Simulation summary

HgAu2S2 (space group P212121, orthorhombic)
functional: r2SCAN+rVV10
cell volume V: 455.8 Å³
number of formula units Z: 4

TiTaCu6 (space group Pmm2, orthorhombic)
functional: PET-MAD-S 1.6 (machine-learned potential)
cell volume V: 102.6 Å³
number of formula units Z: 1

Mn3BiSb (space group P-6m2, hexagonal)
functional: r²SCAN
cell volume V (5 atoms): 105.9 Å³
volume per atom: 21.17 Å³

TiW2Cu (space group P4mm)
functional: EAM (force field)
remark: doubtful: it relaxed to a cell whose proportions differ from the given one's by over 8%
cell volume V: 62.15 Å³
number of formula units Z: 1

Ga2SeS (space group P-6m2, hexagonal)
functional: PET-OMat-S+D3(BJ) (machine-learned potential)
cell volume V: 184.3 Å³
number of formula units Z: 2

Ti12AgIn3 (space group P4/mmm, tetragonal)
functional: r²SCAN
cell volume V (Z = 1): 293.6 Å³
volume per atom: 18.35 Å³

GaAl3Sb3As (space group Pmm2, orthorhombic)
functional: DFT-LDA
cell volume V: 215.6 Å³
number of atoms in the cell: 8

ReMnB (space group P6222, hexagonal)
functional: r²SCAN
cell volume V: 195.5 Å³
number of formula units Z: 6

SrCa4MgSe6 (space group C2/m, monoclinic)
functional: HSE
cell volume V: 624.6 Å³
number of atoms in the cell: 24

Ca2SnO4 (space group Pbam, orthorhombic)
functional: GGA-PBE
cell volume V (14 atoms): 190.6 Å³

Sr2PtO4 (space group Cmmm, orthorhombic)
functional: MACE-MPA-0 (machine-learned potential)
cell volume V (Z = 2): 238.3 Å³

Ba3CrF10 (space group Cmcm)
functional: PBE+U
cell volume V (56 atoms): 883.1 Å³

YCo6Si6 (space group P6/mmm, hexagonal)
functional: r²SCAN
cell volume V (Z = 1): 157.3 Å³

NaPt3TlPb (space group P63/mmc, hexagonal)
functional: r2SCAN+rVV10
cell volume V: 258.5 Å³
number of atoms in the cell: 12

Pb2Sn4Se5Te (space group P3m1, trigonal)
functional: r²SCAN
cell volume V: 348.3 Å³
number of atoms in the cell: 12
volume per atom: 29.03 Å³

Fe2Co (space group Fmmm, orthorhombic)
functional: GGA-PBEsol
cell volume V: 131.8 Å³
number of formula units Z: 4

MgSiAsP (space group I212121, orthorhombic)
functional: r²SCAN
cell volume V (16 atoms): 353.3 Å³

NaLaZr2O6 (space group Imm2, orthorhombic)
functional: GGA-PBE
cell volume V: 275.3 Å³
number of formula units Z: 2
volume per atom: 13.77 Å³

YCoFeGe2 (space group I-4m2)
functional: OFR2
cell volume V: 154.2 Å³
number of formula units Z: 2

perovskite KZnF3 (space group Pm-3m)
functional: HSE06+D3
cell volume V: 66.00 Å³
number of formula units Z: 1

CeNiC2 (space group Amm2, orthorhombic)
functional: revPBE+D3
cell volume V (Z = 2): 100.7 Å³

WAs2 (space group C2/m, monoclinic)
functional: GGA-PBEsol
cell volume V: 200.2 Å³
number of atoms in the cell: 12

Sr2PBr (space group R-3m, rhombohedral)
functional: PET-MAD-S 1.6 (machine-learned potential)
cell volume V (hexagonal axes, Z = 3): 381.9 Å³

Ga2AlAsSb2 (space group P1, triclinic)
functional: GGA-PBEsol
cell volume V (Z = 1): 160.2 Å³

Cs8VAs14O3F (space group P1, triclinic)
functional: r2SCAN+rVV10
cell volume V: 896.9 Å³
number of atoms in the cell: 27

LaNb4O6 (space group P4/mmm)
functional: r²SCAN
cell volume V (11 atoms): 139.8 Å³

Pd2B (space group I4/mcm)
functional: r2SCAN+rVV10
cell volume V: 139.4 Å³
number of formula units Z: 4

NaTiSiSb (space group P4/nmm, tetragonal)
functional: r2SCAN+rVV10
cell volume V (8 atoms): 173.8 Å³

TiP4 (space group C2/c, monoclinic)
functional: r²SCAN
cell volume V (Z = 4): 346.8 Å³

Ca4ThB10C10 (space group P4/m, tetragonal)
functional: r²SCAN
cell volume V: 537.0 Å³
number of atoms in the cell: 50

Cu7Al3 (space group C2/m, monoclinic)
functional: SevenNet-l3i5 (machine-learned potential)
cell volume V (20 atoms): 251.3 Å³
volume per atom: 12.57 Å³

Cu2InAlS4 (space group P-3m1)
functional: SevenNet-l3i5 (machine-learned potential)
cell volume V (8 atoms): 169.2 Å³
volume per atom: 21.14 Å³